DFT results

* Cd3Hg3S3Te2Se (P31m): DFT-PBE unit cell volume 362.7 Å³, number of formula units Z 1
* La₄SnGe₃ (Cm, monoclinic): DFT (r2SCAN) unit cell volume 455.0 Å³, number of atoms in the cell 16
* Pd₅Zn₃ (Cmmm, orthorhombic): DFT (r2SCAN) unit cell volume 229.3 Å³, number of formula units Z 2
* Ti₃CrMo₂N₆ (P6̄, hexagonal): SevenNet-0 (machine-learned potential) unit cell volume (Z = 1) 127.4 Å³
* TcSiP (Cm): DFT (r2SCAN) unit cell volume (12 atoms) 168.8 Å³
* Y₂MnNi₂Si₅ (Ibam, orthorhombic): DFT (r2SCAN) unit cell volume 601.6 Å³, number of formula units Z 4
* HfZr₂N₃ (Immm, orthorhombic): DFT-PBE unit cell volume (Z = 2) 143.8 Å³, volume per atom 11.98 Å³
* Y₄FeAu (C2/c, monoclinic): DFT (r2SCAN) unit cell volume 637.7 Å³, number of atoms in the cell 24, volume per atom 26.57 Å³
* Ag (metallic silver) (Im3̄m, cubic): MACE-MPA-0 (machine-learned potential) unit cell volume 36.52 Å³, number of atoms in the cell 2
* CoZrNi₂Si₄ (Pm, monoclinic): SevenNet-l3i5 (machine-learned potential) (remark: doubtful: it relaxed to a cell whose proportions differ from the given one's by over 8%) unit cell volume (8 atoms) 106.5 Å³
* In₆AlGaN₈ (Cm, monoclinic): DFT-PBEsol unit cell volume 455.2 Å³, number of formula units Z 2
* Ti₄Ni₄PtGeSi₂ (Pm, monoclinic): DFT (r2SCAN) unit cell volume 163.4 Å³, number of atoms in the cell 12